When Mn5Rh6Sb (space group Immm) is calculated with r2SCAN with spin–orbit coupling, the magnetic hardness parameter √(K/(μ₀M_s²)) is 0.30, the upper limit of the energy product is 266 kJ/m³ and the spin magnetization is 1.51 T.